First-principles data

InN<sub>6</sub>ScW<sub>2</sub> (space group Pm, #6), (100) in-plane biaxial strain of -2% by HSE06 => d<sub>max</sub> from In to its first coordination shell 2.465 Å, lattice strain Δd/d<sub>0</sub> of the (100) planes 2.385 %